DFT results

compound  symmetry  functional  remark  undoped electrical conductivity over relaxation time along the a axis at 600 K [×10¹⁸ per Ω m s]  undoped electrical conductivity over relaxation time along the a axis at 900 K [×10¹⁸ per Ω m s]  relaxation-time-normalized electrical conductivity of the undoped crystal parallel to the c axis at 600 K [×10¹⁸ per Ω m s]  relaxation-time-normalized electrical conductivity of the undoped crystal parallel to the c axis at 900 K [×10¹⁸ per Ω m s]
Ba2 Ca2 O1 P2  #139  r2SCAN + spin-orbit coupling  The undoped crystal's own electrons and holes change the coefficient by 10 μV/K or more up to 10¹⁸ per cm³ at 900 K, and the second set's often at heavier doping and lower temperature too. Those values hang on the gap, and on giving electrons and holes the same relaxation time. r2SCAN usually makes a gap too narrow. HSE06 gives these bands a gap of 1.09 eV  0.0033  0.072  0.00053  0.011